DFT results

1. KLi4Pd3F12 [Im-3]: DFT (r2SCAN) Bader partial charge averaged over K sites 0.89 e, Bader partial charge averaged over Li sites 0.92 e, Bader partial charge averaged over Pd sites 1.31 e, Bader partial charge averaged over F sites -0.71 e
2. RuRbCsO₄ [P2₁/m]: DFT (r2SCAN) Bader partial charge averaged over Cs sites 0.90 e, Bader partial charge averaged over Rb sites 0.87 e, Bader partial charge averaged over Ru sites 2.04 e, Bader partial charge averaged over O sites -0.95 e
3. V₂KBr₆ [C2/m]: r²SCAN+U+rVV10 Bader partial charge averaged over K sites 0.86 e, Bader partial charge averaged over V sites 1.51 e, Bader partial charge averaged over Br sites -0.65 e
4. Hf₈NiTe₆ [Pmmn]: DFT (r2SCAN) Bader partial charge averaged over Ni sites -2.16 e, Bader partial charge averaged over Hf sites 1.13 e, Bader partial charge averaged over Te sites -1.15 e
5. PtIrSc₂ [P4/mmm]: DFT (r2SCAN) Bader partial charge averaged over Sc sites 1.66 e, Bader partial charge averaged over Ir sites -1.71 e, Bader partial charge averaged over Pt sites -1.61 e
6. Y3AlTe6 [Cmc21]: r²SCAN+rVV10 Bader partial charge averaged over Y sites 1.85 e, Bader partial charge averaged over Al sites 1.99 e, Bader partial charge averaged over Te sites -1.26 e
7. Zr₃Hf₇ [Immm]: DFT (r2SCAN) Bader partial charge averaged over Hf sites -0.06 e, Bader partial charge averaged over Zr sites 0.13 e
8. Ag₂La₈C [C2/m]: DFT (r2SCAN) Bader partial charge averaged over La sites 0.62 e, Bader partial charge averaged over Ag sites -1.47 e, Bader partial charge averaged over C sites -2.00 e
9. MnZn₂TeO₆ [C2/c]: r²SCAN+U Bader partial charge averaged over Zn sites 1.36 e, Bader partial charge averaged over Mn sites 1.55 e, Bader partial charge averaged over Te sites 3.42 e, Bader partial charge averaged over O sites -1.28 e
10. GaAuMg₂Sr [I4mm]: DFT (r2SCAN) Bader partial charge averaged over Sr sites 1.39 e, Bader partial charge averaged over Mg sites 1.39 e, Bader partial charge averaged over Au sites -2.33 e, Bader partial charge averaged over Ga sites -1.83 e
11. PuCuRbTe₃ [Cmcm]: r²SCAN+rVV10 Bader partial charge averaged over Rb sites 0.80 e, Bader partial charge averaged over Cu sites 0.19 e, Bader partial charge averaged over Pu sites 1.60 e, Bader partial charge averaged over Te sites -0.86 e
12. CuLa₄N [Pmmn]: DFT (r2SCAN) Bader partial charge averaged over La sites 0.87 e, Bader partial charge averaged over Cu sites -1.70 e, Bader partial charge averaged over N sites -1.79 e